Calculated properties

Task: estimate the r²SCAN+U result for trigonal CeCr(PO4)2 in P-3.
Answer: volume of the conventional unit cell 142.1 Å³ and number of formula units Z 1

Task: estimate the DFT-r2SCAN result for cubic Mo6NiRh in Pm-3.
Answer: volume of the conventional unit cell (Z = 1) 118.8 Å³

Q: What does DFT-r2SCAN give for Ba4Mg4PbGe3 in I4mm?
A: The volume of the conventional unit cell (Z = 2) is 724.0 Å³.

Task: estimate the DFT-r2SCAN result for orthorhombic V2GaSn in Cmmm.
Answer: volume of the conventional unit cell (Z = 40) 3094 Å³

Task: estimate the HSE12s result for orthorhombic MgInSc2Ni in Cmcm.
Answer: volume of the conventional unit cell 397.6 Å³, number of atoms in the cell 20 and volume per atom 19.88 Å³

Task: estimate the WC result for trigonal Sb2GaP2As in P3m1.
Answer: volume of the conventional unit cell 164.8 Å³ and number of formula units Z 1

Q: What does r²SCANh give for Li2CuPO4 in I-42m?
A: The volume of the conventional unit cell is 159.0 Å³ and the number of formula units Z is 2.

Task: estimate the PET-OMat-S (machine-learned potential) result for monoclinic TaNbWSi6 in P2.
Answer: volume of the conventional unit cell (9 atoms) 129.1 Å³

Q: What does DFT-PBEsol give for rhombohedral RuCo2Si4 in R-3m?
A: The volume of the conventional unit cell (hexagonal axes, 21 atoms) is 272.2 Å³ and the volume per atom is 12.96 Å³.

Task: estimate the MACE-MPA-0+D3(BJ) (machine-learned potential) result for trigonal elemental sulfur in P3121 (remark: doubtful: it relaxed to a cell whose proportions differ from the given one's by over 8%).
Answer: volume of the conventional unit cell 81.11 Å³ and number of atoms in the cell 3

Q: What does r²SCAN+rVV10 give for monoclinic C15H13FN2O in P21?
A: The volume of the conventional unit cell (64 atoms) is 609.9 Å³ and the volume per atom is 9.530 Å³.

Q: What does DFT-r2SCAN give for Ga5InN4As2 in P3m1?
A: The volume of the conventional unit cell (12 atoms) is 186.6 Å³ and the volume per atom is 15.55 Å³.

Q: What does DFT-r2SCAN give for Sc5Hf5Si6 in Amm2?
A: The volume of the conventional unit cell is 595.8 Å³ and the number of atoms in the cell is 32.

Q: What does r²SCAN+rVV10 give for orthorhombic BaAuI in Pnma?
A: The volume of the conventional unit cell is 420.0 Å³ and the number of atoms in the cell is 12.

Task: estimate the vdW-DF3-opt1 result for hexagonal BaAg2Ga3 in P6/mmm.
Answer: volume of the conventional unit cell 126.3 Å³, number of atoms in the cell 6 and volume per atom 21.05 Å³

Task: estimate the DFT-PBE result for orthorhombic MnRu11C4 in Amm2.
Answer: volume of the conventional unit cell (Z = 2) 374.1 Å³ and volume per atom 11.69 Å³